Computed values

r²SCAN+U run on rhombohedral Fe2Se3O12 (R-3, #148) finished: unit cell volume (hexagonal axes) = 1460 Å³, number of atoms in the cell = 102, volume per atom = 14.31 Å³
HSE06 run on trigonal ZrCu2P2 (P-3m1, #164) finished: volume of the unit cell (Z = 1) = 77.62 Å³, volume per atom = 15.52 Å³
PBEsol run on rhombohedral Sc4Pb3O9 (R-3m, #166) finished: conventional cell volume (hexagonal axes) = 657.9 Å³, number of formula units Z = 3, volume per atom = 13.71 Å³
SevenNet-l3i5 (machine-learned potential) run on tetragonal CrTaN2 (P4/mmm, #123) finished: unit cell volume = 39.89 Å³, number of formula units Z = 1